First-principles data

PBEsol+DMFT gives Mn2AlB2 MAB phase [Cmmm] (-2.4% biaxial strain in the (100) plane) a linear specific heat coefficient γ of 13.395 mJ/(mol K²).

PBEsol+DMFT predicts that Mo3W [Fm-3m] has a linear specific heat coefficient γ of 6.688 mJ/(mol K²).

PBEsol+DMFT gives the (100) surface of tetragonal CoPdSi [P4/nmm] (3.5 Å thick film) a linear specific heat coefficient γ of 34.86 mJ/(mol K²).

PBEsol+DMFT gives Ba4NiBiO8 [Cmmm] (+4.5% uniaxial strain along [001]) a linear specific heat coefficient γ of 17.37 mJ/(mol K²).

PBEsol+DMFT predicts that tetragonal Ti2Cu [I4/mmm] has a linear specific heat coefficient γ of 3.939 mJ/(mol K²).

PBEsol+DMFT predicts that V3Se [Pm-3n] (on the lattice of Nb3Se) has a linear specific heat coefficient γ of 15.692 mJ/(mol K²).

PBEsol+DMFT predicts that TiN [P63/mmc] has a linear specific heat coefficient γ of 2.296 mJ/(mol K²). As measured, TiN (Fm-3m) has a Sommerfeld coefficient of 2.5 mJ/(mol K²) (low-temperature specific heat).

PBEsol+DMFT predicts that ZrVGe [I4/mmm] has a linear specific heat coefficient γ of 5.082 mJ/(mol K²).

PBEsol+DMFT gives the (010) surface of orthorhombic BaVS3 (17.1 Å thick film) a linear specific heat coefficient γ of 24.500 mJ/(mol K²).

PBEsol+DMFT predicts that rhombohedral TaNbS4 [R3m] has a linear specific heat coefficient γ of 8.052 mJ/(mol K²).

PBEsol+DMFT predicts that tetragonal TiNb4C4 [I4/m] has a linear specific heat coefficient γ of 12.654 mJ/(mol K²).

PBEsol+DMFT gives the (001) surface of orthorhombic W2Mo [Cmcm] (6.7 Å thick film) a linear specific heat coefficient γ of 6.288 mJ/(mol K²).